Calculated properties

Task: estimate the perturbation theory (r²SCAN) result for Li$_2$CoRhS$_4$ [P$\bar{3}$m1] (temperature: 300, bands: hse06, carriers: holes, doping: 19).
Answer: high-frequency dielectric constant ε$_∞$ used in the AMSET calculation 12.0

Task: estimate the r²SCAN result for wurtzite beryllium sulfide [P6$_3$mc] (temperature: 300, carriers: electrons, doping: 19).
Answer: high-frequency dielectric constant ε$_∞$ used in the AMSET calculation 4.9, zero-frequency dielectric constant ε(0) given to AMSET 7.0, ħω_po 83 meV and longitudinal elastic constant c$_l$ (input to AMSET) 189 GPa

Q: What does perturbation theory (r²SCAN) give for Na$_2$ZrS$_3$ [C2/m] (temperature: 300, bands: hse06, carriers: holes, doping: 19)?
A: The high-frequency dielectric constant ε$_∞$ used in the AMSET calculation is 5.5.

Task: estimate the perturbation theory (PBEsol) result for Tm$_2$O$_2$Se (thulium oxyselenide) [P$\bar{3}$m1] (temperature: 300, carriers: holes, doping: 19).
Answer: high-frequency dielectric constant ε$_∞$ used in the AMSET calculation 5.6

Task: estimate the r²SCAN result for K$_2$InSb$_2$ [Pnma] (temperature: 300, carriers: electrons, doping: 19).
Answer: high-frequency dielectric constant ε$_∞$ used in the AMSET calculation 7.7

Q: What does perturbation theory (r²SCAN) give for YBiBr$_6$ [P312] (temperature: 300, bands: hse06, carriers: holes, doping: 19)?
A: The high-frequency dielectric constant ε$_∞$ used in the AMSET calculation is 3.6.

Task: estimate the perturbation theory (r²SCAN) result for Cu$_2$PdWSe$_4$ [P$\bar{4}$2m] (temperature: 300, bands: hse06, carriers: electrons, doping: 19).
Answer: high-frequency dielectric constant ε$_∞$ used in the AMSET calculation 8.2

Q: What does perturbation theory (r²SCAN) give for Be2SiO4 [R-3] (temperature: 300, bands: hse06, carriers: holes, doping: 19)?
A: The high-frequency dielectric constant ε$_∞$ used in the AMSET calculation is 2.7.

Task: estimate the perturbation theory (r²SCAN) result for Zn$_5$TeSe$_4$ [I$\bar{4}$m2] (temperature: 300, bands: hse06, carriers: holes, doping: 19).
Answer: high-frequency dielectric constant ε$_∞$ used in the AMSET calculation 6.8

Q: What does perturbation theory (r²SCAN) give for GaAlS$_2$ [P3m1] (temperature: 300, bands: hse06, carriers: holes, doping: 19)?
A: The high-frequency dielectric constant ε$_∞$ used in the AMSET calculation is 5.5.